We ran r2SCAN on MnAu5 (Pmmn) (-2.4% biaxial strain in the (100) plane) and found that its magnetic moment per atom is 0.76 μ_B/atom. When Hg3AsS4Cl (P6_3mc, No. 186) (T = 300 K) is calculated with r2SCAN+rVV10, the κL along a is 0.68 W/m-K, the b-axis lattice thermal conductivity is 0.68 W/m-K and the phonon thermal conductivity parallel to c is 0.42 W/m-K.